Computed values

K₃Sc₃Se₂STe₃ in Cm / DFT-PBEsol / lowest ω_opt(Γ) (< 0 if imaginary) 79.97 cm-1 / average high-frequency dielectric constant 7.990 / isotropically averaged refractive index n(λ → ∞) 2.827
BaPrMn₂O₅ in P4/mmm / r²SCAN+U / position of the reflectivity dip 740 nm / R_min at the reflectivity dip 6 %
Fe₂AlSi in Pm-3m / DFT-r2SCAN / mean Fe Bader volume 13.9 Å^3 / mean Al Bader volume 4.5 Å^3 / mean Si Bader volume 10.7 Å^3
MgFeRuP₂ in I-4m2 / DFT-r2SCAN / density of electronic states at ε_F 0.49 per eV per atom
Ni6RhPt in P4/mmm / DFT-r2SCAN / real part of the dielectric function at 633 nm -14 / imaginary part of the dielectric function at 633 nm 26
Ca₂RhGe in Amm2 / DFT-r2SCAN / imaginary part of the interband dielectric function at 3 eV 6.0 / imaginary part of the interband dielectric function at 5 eV 4.3
LaSc₅Rh₄ in P4/mmm / DFT-r2SCAN / E_f -0.83 eV per atom
Ni₂AuGa in P4/mmm, under biaxial strain of +2.4% in the (001) plane, other dimensions fixed / r²SCAN-L / DOS near E_F (about ±0.2 eV) 0.453 states/eV per atom / mean magnitude of the group velocity on the Fermi surface 2.273 10⁵ m/s / strain energy per atom 14.26 meV per atom / average in-plane stress (tensile positive) 7.318 GPa